DFT results

Measurements on HgO (Pnma) find a formation enthalpy of -90.8 kJ/mol (298 K). With MACE-MPA-0 (machine-learned potential), we obtain for zinc-blende mercury monoxide a ΔEf of -0.31 eV atom⁻¹.
With LDA, we obtain for TiZr3SSe7 (space group P3m1) a ΔEf of -1.34 eV atom⁻¹.
Calculations on orthorhombic WTa₃ (space group Immm) with r²SCAN yield a ΔEf of -0.06 eV atom⁻¹.
With SCAN, we obtain for monoclinic ordered Cu₂Si₀.₅Ge₀.₅Te₃ (space group Cm) (remark: doubtful: it includes the strain energy of another functional's geometry) a ΔEf of -0.09 eV atom⁻¹.
Calculations on rhombohedral Sc₂GeP (space group R3̄m) with r²SCAN yield a ΔEf of -1.19 eV atom⁻¹.
Calculations on orthorhombic CdTbCsSe₃ (space group Cmcm) with r²SCAN yield a ΔEf of -1.62 eV atom⁻¹.
With r2SCAN+U+rVV10, we obtain for trigonal CrMgRbCl₆ (space group P312) a ΔEf of -1.86 eV atom⁻¹.
Calculations on monoclinic URa₂F₈ (space group C2/m) with r2SCAN+U yield a ΔEf of -4.09 eV atom⁻¹.
With r2SCAN+D3(BJ), we obtain for trigonal Pt₂Zr₂VS₁₀ (space group P3̄m1) a ΔEf of -1.13 eV atom⁻¹.
Calculations on cubic HfTe₂O₆ (space group Pa3̄) with r2SCAN+rVV10 yield a ΔEf of -1.99 eV atom⁻¹.
Calculations on orthorhombic Mo₂WTaC₄ (space group Pmm2) with PBEsol yield a ΔEf of -0.24 eV atom⁻¹.
With r²SCAN, we obtain for hexagonal Zr₄GaN₃ (space group P6₃/mmc) a ΔEf of -1.61 eV atom⁻¹.
When KHF2 (I4/mcm) is measured, the formation enthalpy is -927.7 kJ/mol (298.15 K). With HSE06, we obtain for rhombohedral KHF₂ (potassium acid fluoride) (space group R3̄m) (remark: doubtful: it includes the strain energy of another functional's geometry) a ΔEf of -2.37 eV atom⁻¹.
With r2SCAN+D3(BJ), we obtain for Hg3Sb2Cl2 (space group P-1) a ΔEf of -0.36 eV atom⁻¹.
With HSE06, we obtain for Nb4Co (space group I4/m) a ΔEf of 0.15 eV atom⁻¹.
With r²SCAN, we obtain for tetragonal Co₂FeV (space group P4/mmm) a ΔEf of -0.04 eV atom⁻¹.